- rhombohedral Mg3Pb4S7 (R-3m): r2SCAN unit cell volume (hexagonal axes) 949.9 Å³, number of atoms in the cell 42
- tetragonal Ba2TiTaO6 (P4/mmm): MACE-MPA-0 (machine-learned potential) unit cell volume 138.2 Å³, number of formula units Z 1
- cubic FeCoPd2 (Fm-3m): EAM (force field) unit cell volume 209.6 Å³, number of atoms in the cell 16, volume per atom 13.10 Å³
- monoclinic ZnCd4S2Te3 (Cm): r2SCAN unit cell volume 589.6 Å³, number of formula units Z 2